Computed values

With PBE, we obtain for ReMoO6 in P4/mmm a unit-cell volume of 110.2 Å³, a number of formula units Z of 1 and a volume per atom of 13.77 Å³. Calculations on Hf3Zr3FeAl2 in P-62m, hexagonal with r2SCAN yield a unit-cell volume (Z = 1) of 178.5 Å³. Calculations on Cu2GeO2 in C2/c, monoclinic with r2SCAN yield a unit-cell volume (20 atoms) of 254.9 Å³ and a volume per atom of 12.74 Å³. Calculations on CdPb2Br6 in R-3m, rhombohedral with rVV10 yield a unit-cell volume (hexagonal axes, 27 atoms) of 899.1 Å³. With BEEF-vdW, we obtain for HfAu in P4/nmm, tetragonal a unit-cell volume (Z = 2) of 79.44 Å³. With SCAN+rVV10, we obtain for In2PbCl2Br2 in C2/m, monoclinic a unit-cell volume (Z = 2) of 461.5 Å³. With PBEsol, we obtain for Nb2ZrC3 in P-3m1, trigonal a unit-cell volume (Z = 1) of 69.17 Å³. Calculations on Ba2RuO3(BO3) in P4bm, tetragonal with r2SCAN yield a unit-cell volume (Z = 2) of 265.4 Å³.